Calculated properties

Task: estimate the HSE06+SOC result for holes in Bi2TeSe2 (space group R3m).
Answer: Seebeck coefficient at 300 K and a carrier concentration of 1e+18 cm⁻³ 97 uV/K, Seebeck coefficient at 300 K and a carrier concentration of 1e+19 cm⁻³ 151 uV/K, Seebeck coefficient at 300 K and a carrier concentration of 1e+20 cm⁻³ 121 uV/K and Seebeck coefficient at 300 K and a carrier concentration of 1e+21 cm⁻³ 36 uV/K

Q: What does r²SCAN with HSE06 band edges give for the RhSi–c-BN (110) interface (remark: this method failed its lab check)?
A: The Schottky barrier height for electrons is 2.79 eV and the Schottky barrier height for holes is 3.00 eV.